{"formula": "Al5CoMn", "sg": "Cmcm", "case": "gap: HSE06, wavelength: 193, period: 100, width: 30, height: 150", "xc": "Meep, on r²SCAN", "extinction ratio of the wire grid at 193 nm [dB]": 16.5, "transmittance of the wire-grid polariser at a wavelength of 193 nm [%]": 34}